Calculated properties

| compound | symmetry | method | result |
|---|---|---|---|
| Cu2MoO5 | C2/m | r2SCAN meta-GGA | cell volume (Z = 4) 426.2 Å³ |
| Nb6CN2 | P312 | optB88-vdW | cell volume (Z = 1) 124.1 Å³ |
| W2SO9 | Cmmm | SevenNet-l3i5 (machine-learned potential) | unit cell volume 327.5 Å³; number of atoms in the cell 24 |
| ScCo4Sb2 | P42/mnm | r2SCAN meta-GGA | volume of the unit cell 219.2 Å³; number of atoms in the cell 14; volume per atom 15.66 Å³ |